HSE06 hybrid DFT gives HgB₂S₄ (Ama2) a calculated direct gap E_g^dir of 1.54 eV.